- tetragonal CaRuC [P4/nmm], under 4.5 GPa: PBEsol+DMFT linear specific heat coefficient γ 4.230 mJ/(mol K²)
- Rh3PdPt2O6 [C2/m]: PBEsol+DMFT linear specific heat coefficient γ 4.87 mJ/(mol K²)
- tetragonal LuTiAl₆ [P4/mmm]: PBEsol+DMFT linear specific heat coefficient γ 6.344 mJ/(mol K²)
- tetragonal La₂PdSn [P4/mmm]: PBEsol+DMFT linear specific heat coefficient γ 6.140 mJ/(mol K²)